First-principles data

Compound, Space group, Method, Remark, Result
SrTh2SiBi2, "P-3m1, No. 164", r2SCAN+rVV10, -, ρ_calc 8.34 g/cm³; formation energy ΔEcp relative to the most competing phases 62 meV per atom; atomization energy per atom 4.95 eV per atom; DOS(EF) 0.24 per eV per atom
SrGeN, "P4/nmm, No. 129", r²SCAN, -, unscreened Drude plasma energy 5.09 eV; lowest of the three principal unscreened plasma energies 1.84 eV; lowest plasmon energy 2.77 eV; photon-energy span of the clear window above the plasmon 0.00 eV; solar absorptance αs (opaque) 42 %
PdBa2H4, "Pnma, No. 62", r2SCAN+SOC, -, a-axis electrical conductivity per relaxation time σ/τ of the undoped material at 900 K 0.00023 ×10¹⁸ per Ω m s; undoped conductivity σ along lattice vector b divided by scattering time τ at 900 K 0.00010 ×10¹⁸ per Ω m s; undoped electrical conductivity over relaxation time along the c axis at 900 K 0.00014 ×10¹⁸ per Ω m s
BNbO4, "I-4, No. 82", PBEsol, doubtful, effective mass of electrons 2.60 m_0
Ni5TiGe, "P4/mmm, No. 123", r²SCAN, "metallic, and in good metals electrons carry most of the heat", bulk modulus divided by modulus of rigidity 2.36; longitudinal wave speed cL 6.04 km/s; shear sound velocity 3.15 km/s; vm 3.52 km/s; Debye temperature 456 K; glass limit of κ_lat 1.3 W/m·K
amorphous Si86Ge14 oxide, -, r2SCAN+rVV10, a learned potential made the glass, "cv (harmonic, 100 K) 0.248 J/g·K; cv (harmonic, 150 K) 0.386 J/g·K; cv (harmonic, 200 K) 0.501 J/g·K; cv (harmonic, 250 K) 0.598 J/g·K; cv (harmonic, 300 K) 0.680 J/g·K; cv (harmonic, 400 K) 0.805 J/g·K"
orthorhombic SrSn (010)/B27-TiB (001) junction, -, r2SCAN+rVV10, -, W_sep 1.70 J m⁻²; smallest cross-interface atomic separation 2.72 Å; contact potential difference V_CPD -1.73 eV
ThTe3, P21/m, r2SCAN+SOC, "The undoped crystal's own electrons and holes change the coefficient by 10 μV/K or more up to 10¹⁹ per cm³ at 600 K and up to 10²⁰ at 900 K, and the second set's often at heavier doping and lower temperature too. Those values, of which some even have their sign reversed, hang on the gap, and on giving electrons and holes the same relaxation time. r2SCAN usually makes a gap too narrow", undoped electrical conductivity over relaxation time along the best-conducting direction at 300 K 0.00046 ×10¹⁸ per Ω m s; undoped electrical conductivity over relaxation time along the best-conducting direction at 600 K 0.23 ×10¹⁸ per Ω m s; undoped electrical conductivity over relaxation time along the best-conducting direction at 900 K 2.5 ×10¹⁸ per Ω m s; second-largest eigenvalue of the σ/τ tensor at zero doping and 300 K 9e-05 ×10¹⁸ per Ω m s; second-largest eigenvalue of the σ/τ tensor at zero doping and 600 K 0.033 ×10¹⁸ per Ω m s; second-largest eigenvalue of the σ/τ tensor at zero doping and 900 K 0.30 ×10¹⁸ per Ω m s